DFT results

TiB4F3 in P4/mmm was studied in PBE, where its conventional cell volume equals 92.16 Å³ and its number of formula units Z equals 1.

Within rev-vdW-DF2, Sr2Co2O5 in Ima2 is found to have a conventional cell volume (Z = 4) of 466.2 Å³ and a volume per atom of 12.95 Å³.

Within PBEsol, Pb3GeO5 in I4/mcm, No. 140 is found to have a unit-cell volume (Z = 4) of 543.1 Å³.

Within r2SCAN+U, CoFeAu2O4 in R-3m is found to have a unit cell volume (hexagonal axes) of 280.6 Å³, a number of formula units Z of 3 and a volume per atom of 11.69 Å³.

Within r2SCAN, Zr2NiGe in P21/m, No. 11 is found to have a cell volume (Z = 2) of 143.4 Å³.

SiSbAsO7 in P63 was studied in r2SCAN+rVV10, where its unit-cell volume (Z = 2) equals 271.1 Å³.

Cu6GaGe in Pmm2, No. 25 was studied in PET-OMAD-S (machine-learned potential), where its unit cell volume (Z = 1) equals 96.76 Å³.

Zn3CdO4 in P-43m, No. 215 was studied in PBEsol, where its cell volume (8 atoms) equals 102.7 Å³.